Simulation summary

With r2SCAN+rVV10, we obtain for monoclinic ZnSiO<sub>3</sub>(100)/TiO<sub>2</sub>(101) [P4<sub>2</sub>/mnm] an interface separation energy of 1.34 J/m^2, a smallest cross-interface atomic separation of 1.92 Å and an interface dipole of -1.34 eV.
Calculations on RbPuBrCl3 [C2/m] with r2SCAN+rVV10 yield a net spin moment of 0.83 μ_B/atom.
With r2SCAN+D3(BJ), we obtain for C<sub>5</sub>H<sub>3</sub>ClN<sub>2</sub>O<sub>2</sub> [P1, No. 1] (at a pressure of 6 GPa) (remark: without LO-TO splitting) a maximum zone-center phonon frequency (no LO-TO splitting) of 3274 cm-1.
Calculations on BaCuCmO<sub>2</sub>(BO<sub>3</sub>) [P4bm, No. 100] with r2SCAN+U yield a calculated E<sub>g</sub>^dir of 1.46 eV and a calculated band gap including spin-orbit coupling of 0.83 eV.